Calculated properties

Hf$_{6}$CoIr$_{5}$ (P2/m) was studied in DFT (r2SCAN), where its net moment equals 0.0 μB/atom.

Within DFT-PBEsol, Sc$_{5}$As$_{4}$Te (P6$_{3}$/mmc) is found to have a net moment of 0.0 μB/atom.

Fe2Ge2U (I4/mmm) was studied in rVV10, where its net moment equals 0.3 μB/atom.

scheelite-type CaMoO4 (I41/a) was studied in r2SCAN+U, where its net moment equals 0.0 μB/atom.

PtVO4 (I41md) was studied in DFT (r2SCAN), where its net moment equals 0.0 μB/atom.

Within DFT (r2SCAN), YFe$_{4}$Sb$_{2}$ (P4$_{2}$/mnm) is found to have a net moment of 1.5 μB/atom.

Within r2SCAN+U, SrFe(PO$_{4}$)$_{2}$ (P$\bar{1}$) is found to have a net moment of 0.0 μB/atom.

Sc2Hf5Ti2N10 (C2/m) was studied in DFT (r2SCAN), where its net moment equals 0.0 μB/atom.